Calculated properties

Crystal & Symmetry & System & Theory & Remark & Result \\
\hline
Sc₃CuAl₃Sn₂ intermetallic & P6̄2m, No. 189 & - & DFT-r2SCAN & - & energy above hull (E_hull) 41 meV/atom; E_coh 4.23 eV per atom; DOS at the Fermi level 0.46 per eV per atom; Sommerfeld parameter γ from the bare DOS at EF 9.72 mJ/(mol K²); volumetric mass density 4.93 g/cc; E_form (SOC) -0.530 eV per atom \\
TiPdPtAu intermetallic & I4̄m2, No. 119 & - & DFT-r2SCAN & - & energy above hull (E_hull) 6 meV/atom; E_coh 5.15 eV per atom; DOS at the Fermi level 0.36 per eV per atom; Sommerfeld parameter γ from the bare DOS at EF 3.44 mJ/(mol K²); volumetric mass density 14.64 g/cc; E_form (SOC) -0.681 eV per atom \\
LaNiIn intermetallic & Pnma, No. 62 & - & DFT-r2SCAN & - & energy above hull (E_hull) 46 meV/atom; E_coh 4.16 eV per atom; DOS at the Fermi level 0.39 per eV per atom; Sommerfeld parameter γ from the bare DOS at EF 2.73 mJ/(mol K²); volumetric mass density 7.78 g/cc \\
Co₂PtAl₃ intermetallic & P2/m, No. 10 & - & PBEsol+DMFT & - & electronic specific heat coefficient Cel/T 7.530 mJ/(mol K²) \\
Nb4V3Mn11 & P-3m1 & double counting: fixed, bands: r2scan, kelvin: 600 & r²SCAN+DMFT at 600 K with a fixed double counting & - & proportion of states on the magnetic ions at the poorer edge of the DMFT band gap, defined as 0 if the gap is absent or set by a broad band 0.00 %; electronic heat capacity coefficient by DMFT 131 mJ/(mol K²) \\
Mg6Pt2Au & Immm & - & DFT-r2SCAN & - & energy above hull (E_hull) 75 meV/atom; E_coh 3.37 eV per atom; DOS at the Fermi level 0.30 per eV per atom; Sommerfeld parameter γ from the bare DOS at EF 6.30 mJ/(mol K²); volumetric mass density 6.53 g/cc; E_form (SOC) -0.574 eV per atom \\
Y2RuNi & P4/mmm & - & PBEsol+DMFT & - & electronic specific heat coefficient Cel/T 4.252 mJ/(mol K²) \\
yttrium gallium sulfide Y₄Ga₂S & C2/m, No. 12 & - & DFT-r2SCAN & - & energy above hull (E_hull) 35 meV/atom; E_coh 4.68 eV per atom; DOS at the Fermi level 0.46 per eV per atom; Sommerfeld parameter γ from the bare DOS at EF 7.63 mJ/(mol K²); volumetric mass density 5.07 g/cc \\
Ag2GeTeO6 & P-31c & - & DFT-r2SCAN & - & CV,m at 50 K 49 J/(mol K); CV,m at 100 K 91 J/(mol K); CV,m at 200 K 153 J/(mol K); CV,m at 298 K 191 J/(mol K); CV,m at 600 K 231 J/(mol K); CV,m at 1000 K 242 J/(mol K) \\
hafnium molybdenum germanide HfMoGe₄ & C2/m, No. 12 & - & PBEsol+DMFT & - & electronic specific heat coefficient Cel/T 4.356 mJ/(mol K²) \\
Ir4Co5 & I4/mmm & (110) surface, 11.0 Å film & PBEsol+DMFT & - & electronic specific heat coefficient Cel/T 80.649 mJ/(mol K²) \\
amorphous C51Si31N18 at 2.903 g/cm³ & - & - & r²SCAN+rVV10 & a learned potential made the glass & S_vib at T = 300 K 1.018 k_B per atom; zero-point energy 124 meV/atom \\
C1 N3 V1 W3 & P3m1, No. 156 & - & PBEsol+DMFT & - & electronic specific heat coefficient Cel/T 8.352 mJ/(mol K²) \\
Ba2AgIn4Sn3 & P-4m2 & - & DFT-r2SCAN & - & energy above hull (E_hull) 59 meV/atom; E_coh 3.05 eV per atom; DOS at the Fermi level 0.37 per eV per atom; Sommerfeld parameter γ from the bare DOS at EF 8.8 mJ/(mol K²); volumetric mass density 6.55 g/cc; E_form (SOC) -0.424 eV per atom \\
CaAuZn₂Ga intermetallic & Imm2, No. 44 & - & DFT-r2SCAN & - & energy above hull (E_hull) 49 meV/atom; E_coh 2.71 eV per atom; DOS at the Fermi level 0.43 per eV per atom; Sommerfeld parameter γ from the bare DOS at EF 5.10 mJ/(mol K²); volumetric mass density 7.49 g/cc; E_form (SOC) -0.464 eV per atom \\
silver manganese aluminum telluride Ag₂MnAlTe₄ & I4̄, No. 82 & - & r²SCAN+rVV10 & - & CV,m at 50 K 95.2 J/(mol K); CV,m at 100 K 148.8 J/(mol K); CV,m at 200 K 182.4 J/(mol K); CV,m at 298 K 191.2 J/(mol K); CV,m at 600 K 197.6 J/(mol K); CV,m at 1000 K 198.4 J/(mol K) \\
Ba₂Pt₂In intermetallic & C2/c, No. 15 & - & DFT-r2SCAN & - & energy above hull (E_hull) 5 meV/atom; E_coh 4.41 eV per atom; DOS at the Fermi level 0.30 per eV per atom; Sommerfeld parameter γ from the bare DOS at EF 3.60 mJ/(mol K²); volumetric mass density 9.37 g/cc; E_form (SOC) -0.811 eV per atom \\
Y4PS3 & Pm-3m & - & DFT-r2SCAN & - & energy above hull (E_hull) 1 meV/atom; E_coh 5.80 eV per atom; DOS at the Fermi level 0.38 per eV per atom; Sommerfeld parameter γ from the bare DOS at EF 7.20 mJ/(mol K²); volumetric mass density 4.66 g/cc \\
yttrium chromium antimonide YCrSb₃ & Pbcm, No. 57 & - & DFT-r2SCAN & - & energy above hull (E_hull) 72 meV/atom; E_coh 3.60 eV per atom; DOS at the Fermi level 0.39 per eV per atom; Sommerfeld parameter γ from the bare DOS at EF 4.65 mJ/(mol K²); volumetric mass density 6.90 g/cc; E_form (SOC) -0.547 eV per atom \\
a-Hf₀.₇₄Sc₀.₂₆O₁.₈₇ & - & - & r²SCAN+rVV10 & a learned potential made the glass & S_vib at T = 300 K 2.39 k_B per atom; zero-point energy 67.6 meV/atom \\
discandium carbide (Sc2C) & P3̄m1, No. 164 & - & DFT-r2SCAN & - & CV,m at 50 K 6.6 J/(mol K); CV,m at 100 K 25.8 J/(mol K); CV,m at 200 K 51.0 J/(mol K); CV,m at 298 K 61.8 J/(mol K); CV,m at 600 K 71.1 J/(mol K); CV,m at 1000 K 73.5 J/(mol K) \\
copper nickel plutonium oxide CuNiPuO₆ & P4₂nm, No. 102 & - & r²SCAN+U & - & energy above hull (E_hull) 150 meV/atom; DOS at the Fermi level 0.09 per eV per atom; Sommerfeld parameter γ from the bare DOS at EF 1.98 mJ/(mol K²); volumetric mass density 7.70 g/cc; N(EF) with SOC 0.08 per eV per atom \\
yttrium scandium platinum antimonide Y₃ScPt₄Sb₄ & P4̄3m, No. 215 & - & PET-OMAD-S (machine-learned potential) & - & mean linear expansion coefficient α at 300 K 9.272 10⁻⁶/K; Grüneisen parameter at 300 K 1.665; Cp(300 K) 291.5 J/(mol K); entropy at 298.15 K 455.3 J/(mol K) \\
lutetium zirconium oxide Lu₂ZrO₅ & Cmcm, No. 63 & - & PET-MAD, harmonic, at constant volume, on a structure that the potential relaxed and DFT didn't & - & harmonic phonon heat capacity at 298 K calculated with a machine-learned potential 159.2 J/(mol K) \\